formula  symmetry  method  remark  result
Si3CN4  Pm  HSE06  -  unit cell volume 84.24 Å³; number of formula units Z 1
AgAl  P3m1  EAM (force field)  doubtful: it relaxed to a cell whose proportions differ from the given one's by over 8%  conventional cell volume 67.46 Å³; number of formula units Z 2
Zr$_{2}$RuCu  Fm-3m, #225  r2SCAN  -  cell volume V (16 atoms) 277.9 Å³
PtMn  Pm-3m  HSE12  not the ground state  cell volume (Z = 1) 30.68 Å³
Sr$_{3}$Cd$_{2}$P$_{4}$  C2/m, #12  r2SCAN  -  unit cell volume (18 atoms) 448.1 Å³
NaSrPO$_{4}$  C2/m, #12  r²SCAN+rVV10  -  cell volume (Z = 4) 369.0 Å³; volume per atom 13.18 Å³
YCu$_{2}$Si$_{2}$  I4/mmm, #139  r2SCAN  -  volume of the unit cell 155.8 Å³; number of formula units Z 2
Pt4Se3S  P-1  PET-OMat-S (machine-learned potential)  -  unit-cell volume 313.2 Å³; number of formula units Z 2; volume per atom 19.57 Å³
CsH2PO4  P21  PBEsol  -  unit cell volume 230.9 Å³; number of formula units Z 2
Nb$_{6}$AgAu$_{3}$  Amm2, #38  HSE06  -  volume of the conventional unit cell (20 atoms) 350.8 Å³; volume per atom 17.54 Å³
Ta$_{2}$Co$_{6}$B  Fm-3m, #225  MACE-MPA-0 (machine-learned potential)  -  unit cell volume (36 atoms) 409.1 Å³; volume per atom 11.36 Å³
NiMn$_{2}$FeO$_{6}$  R3, #146  r2SCAN  -  conventional cell volume (hexagonal axes, Z = 6) 577.2 Å³; volume per atom 9.620 Å³
ScSb$_{3}$Te$_{6}$  R-3m, #166  r²SCAN+D4  -  unit cell volume (hexagonal axes, 60 atoms) 1960 Å³
Y$_{2}$AlInO$_{6}$  Cm, #8  PET-MAD-S 1.6 (machine-learned potential)  -  cell volume 766.4 Å³; number of formula units Z 6
Hf2Pt3Si4  P-3m1  r2SCAN  -  unit cell volume (9 atoms) 161.8 Å³; volume per atom 17.98 Å³
HfTi$_{2}$N$_{3}$  C2/c, #15  MACE-MPA-0 (machine-learned potential)  -  volume of the unit cell 249.0 Å³; number of formula units Z 4; volume per atom 10.38 Å³
SiN2  Pa-3  r2SCAN  -  cell volume V 87.57 Å³; number of formula units Z 4
AgCuSb2S4  I-42m  SevenNet-l3i5 (machine-learned potential)  -  volume of the conventional unit cell 361.7 Å³; number of formula units Z 2
WMoSe$_{4}$  P-3m1, #164  rev-vdW-DF2  -  cell volume V 247.2 Å³; number of formula units Z 2
Li$_{2}$Pd  Fm-3m, #225  r2SCAN  -  volume of the conventional unit cell 210.7 Å³; number of formula units Z 4
ordered Si$_{0.5}$Sn$_{0.5}$  P6$_{3}$mc, #186  PBEsol  -  unit-cell volume 107.4 Å³; number of atoms in the cell 4
ZnSiN$_{2}$  R3m, #160  PBE+D3(BJ)  -  unit cell volume (hexagonal axes) 126.2 Å³; number of formula units Z 3
NbRh$_{4}$Pt$_{2}$  P1, #1  r2SCAN  -  conventional cell volume 205.2 Å³; number of atoms in the cell 14
TlK$_{2}$RbI$_{4}$  P2/m  r²SCAN+rVV10  -  volume of the unit cell 353.3 Å³; number of formula units Z 1